1. F-43m CdS(110) on Pna21 BiInO3(010): r2SCAN+rVV10 with HSE06 band edges valence band discontinuity ΔE_v (positive if higher in CdS) 0.49 eV
2. R3m BaTiO3(11-20) on Fm-3m Na2Se(110): r2SCAN+rVV10 with HSE06 band edges valence band discontinuity ΔE_v (positive if higher in BaTiO3) -1.35 eV, conduction band discontinuity ΔE_c (positive if higher in BaTiO3) -0.63 eV